First-principles data

[r2SCAN, for the best-conducting or the mean polarisation] NiAs-type ScTe [P63/mmc], wavelength: 633, thickness: 10: energy ħω_pl of the lowest plasma resonance (highest-conductivity or mean polarisation) = 2.00 eV
[r2SCAN, for the best-conducting or the mean polarisation] Ti6SnSb [Pm-3] (remark: above a zero of ε1 at 0.40 eV that is too damped to count): energy ħω_pl of the lowest plasma resonance (highest-conductivity or mean polarisation) = 17.02 eV
[r2SCAN, for the best-conducting or the mean polarisation] Sc3SeS2 [P-3m1]: energy ħω_pl of the lowest plasma resonance (highest-conductivity or mean polarisation) = 2.71 eV